{"compound": "tetragonal RbGaO₂", "space_group": "I4̄2d", "method": "r2SCAN", "conduction-band density-of-states effective mass [m_0]": 0.37, "electron effective density of states (Nc) at 300 K [cm⁻³]": 5.6e+18, "spacing of the two lowest CBs [eV]": 3.19, "hole effective mass [m_0]": 5.0, "valence-band density-of-states effective mass [m_0]": 9.2, "valence-band effective DOS at 300 K [cm⁻³]": 7e+20}
{"compound": "SrSnGeO5", "space_group": "C2/c", "system": "(130) surface, ending in 2 O over O", "method": "r2SCAN", "specific surface energy [J m-2]": 1.37}
{"compound": "CaMg2Se3", "space_group": "Immm", "method": "r2SCAN", "vibrational free energy at 50 K [meV atom⁻¹]": 29, "vibrational free energy at 100 K [meV atom⁻¹]": 25, "vibrational free energy at 200 K [meV atom⁻¹]": 6, "vibrational free energy at 298 K [meV atom⁻¹]": -25, "vibrational free energy at 600 K [meV atom⁻¹]": -162, "vibrational free energy at 1000 K [meV atom⁻¹]": -403}
{"compound": "orthorhombic MgPd₅", "space_group": "Cmmm", "system": "under biaxial strain of -1.2% in the (001) plane", "method": "AM05", "volume [Å^3/atom]": 14.5}
{"compound": "zinc-blende InP", "space_group": "F4̄3m", "system": "oxygen–hydrogen defect pair (O(P)–Hᵢ)", "method": "HSE06", "remark": "O_P–H_i(0) has rearranged away from the named sites", "complex binding energy (isolated defects minus complex) for (O(P)-Hᵢ)⁰ from O(P)⁰ + Hᵢ⁺ + e⁻ [eV]": 1.69}
{"compound": "monoclinic Sr₂CaNpO₆", "space_group": "P2₁/c", "method": "r2SCAN", "elastic stiffness constant C44 [GPa]": 60.3, "elastic stiffness constant C55 [GPa]": 52.6, "elastic stiffness constant C66 [GPa]": 49.3, "elastic stiffness constant C15 [GPa]": -2.1, "elastic stiffness constant C25 [GPa]": -7.4, "elastic stiffness constant C35 [GPa]": 11.3}
{"compound": "CuGaCl4", "space_group": "P-42c", "method": "r2SCAN+SOC", "r2SCAN gap with SOC [eV]": 2.27}
{"compound": "hexagonal Rh₂Sn₃", "space_group": "P6₃/mmc", "method": "r2SCAN", "electronic density of states N(EF) with SO coupling [per eV per atom]": 0.33}